crystal  theory  largest shear thickness coupling k2 [%]  largest clamped film e31f [C/m²]  largest harvesting figure [GPa]
stannite SnCdAg2S4  r2SCAN+rVV10 and r2SCAN  7.6  0.44  2.2